Calculated properties

At the r2SCAN+rVV10 level, VNBr2 (Imm2) shows a unit-cell volume of 170.9 Å³, a number of atoms in the cell of 8 and a volume per atom of 21.36 Å³. According to DFT-r2SCAN, Sr6NiZn (Amm2) has a unit cell volume (Z = 2) of 720.3 Å³. At the DFT-r2SCAN level, tetragonal Ag₂GaBTe₄ (I4̄) shows a unit cell volume (16 atoms) of 439.3 Å³. At the DFT-PBEsol level, cubic KRbVF₆ (F4̄3m) shows a volume of the conventional unit cell of 729.1 Å³ and a number of formula units Z of 4. At the DFT-HSE06 level, cubic CoMn₇ (Fm3̄m) (remark: doubtful) shows a unit cell volume (32 atoms) of 530.0 Å³. According to r2SCAN+U, NiFeOF3 (Amm2) has a conventional cell volume of 133.7 Å³ and a number of formula units Z of 2. According to DFT-r2SCAN, orthorhombic La₂PtCuAl₄ (Amm2) has a unit cell volume (16 atoms) of 335.6 Å³. According to DFT-r2SCAN, tetragonal Mo₃Si₄ (I4/mmm) has a conventional cell volume of 191.4 Å³ and a number of atoms in the cell of 14. According to r2SCAN+U, monoclinic Ba₇SnW₁₆O₄₈ (Cm) has a volume of the conventional unit cell (Z = 2) of 2246 Å³. According to DFT-r2SCAN, tetragonal LuPaAs₂ (P4/nmm) has a unit-cell volume of 188.3 Å³ and a number of atoms in the cell of 8. At the DFT-PBE level, cubic Lu₃AlO (Pm3̄m) shows a conventional cell volume of 97.90 Å³ and a number of formula units Z of 1. According to r2SCAN+rVV10, L12 Fe₃Ga has a unit cell volume of 47.75 Å³, a number of atoms in the cell of 4 and a volume per atom of 11.94 Å³. At the DFT-r2SCAN level, orthorhombic Cu₂ZnGeSe₄ (Pmn2₁) shows a cell volume of 348.3 Å³, a number of atoms in the cell of 16 and a volume per atom of 21.77 Å³. At the DFT-PBEsol level, RbKCa2P2 (P4mm) shows a unit cell volume of 186.6 Å³, a number of formula units Z of 1 and a volume per atom of 31.11 Å³. At the DFT-r2SCAN level, tetragonal NbPd₂Pt (I4/mmm) shows a volume of the unit cell (Z = 2) of 123.3 Å³. At the vdW-DF-cx level, rhombohedral ZnPtO₃ (R3c) shows a unit-cell volume (hexagonal axes, Z = 6) of 318.0 Å³ and a volume per atom of 10.60 Å³. At the Stillinger-Weber (force field) level, trigonal Hg₆S₂Se₃Te (P3m1) shows a volume of the unit cell (12 atoms) of 334.5 Å³. At the DFT-PBEsol level, monoclinic MgZn₃S₂Se₂ (Pm) shows a unit cell volume (8 atoms) of 172.7 Å³. At the PET-OMat-S (machine-learned potential) level, Fe3Si2 (R-3m) shows a unit cell volume (hexagonal axes, Z = 6) of 376.1 Å³. According to DFT-r2SCAN, Fr2Li2GeO4 (P-1) has a cell volume of 317.9 Å³, a number of atoms in the cell of 18 and a volume per atom of 17.66 Å³. At the optB86b-vdW level, orthorhombic Ba₄B₁₁O₂₀F (Cmc2₁) shows a unit-cell volume of 1738 Å³ and a number of formula units Z of 4. According to DFT-PBEsol, tetragonal CuAgB₂F₁₀ (P4) has a unit cell volume (Z = 1) of 167.3 Å³. At the r2SCAN+D3(BJ)-ATM level, triclinic In₂AlGaSe₆ (P1) shows a unit cell volume of 271.1 Å³, a number of formula units Z of 1 and a volume per atom of 27.11 Å³. At the r2SCAN+rVV10 level, Ir4PtBe7 (P4/mmm) shows a unit cell volume of 124.7 Å³ and a number of atoms in the cell of 12. According to DFT-r2SCAN, hexagonal PdAg₃ (P6̄m2) has a cell volume (Z = 1) of 66.65 Å³. At the r2SCAN+SOC level, RuPt (I41/amd) shows a cell volume (Z = 4) of 114.6 Å³. At the PBE+U level, triclinic Pb₃Cr₂Ge₄O₁₄ (P1) shows a volume of the conventional unit cell of 331.7 Å³ and a number of formula units Z of 1. At the DFT-PBE level, trigonal Ga₃PAs₂ (P3m1) shows a unit cell volume of 139.3 Å³ and a number of formula units Z of 1. According to LAK, cubic TaNb₃C₄ (Pm3̄m) has a volume of the conventional unit cell of 91.56 Å³, a number of formula units Z of 1 and a volume per atom of 11.44 Å³. According to DFT-r2SCAN, tetragonal TaMo₃ (P4/nmm) has a unit cell volume (Z = 2) of 129.3 Å³. According to DFT-PBEsol, tetragonal Sr₂RuPbO₆ (P4/mmm) has a volume of the conventional unit cell of 138.0 Å³ and a number of atoms in the cell of 10. According to DFT-r2SCAN, Ru7RhGe12 (P-4) has a conventional cell volume of 306.6 Å³, a number of atoms in the cell of 20 and a volume per atom of 15.33 Å³.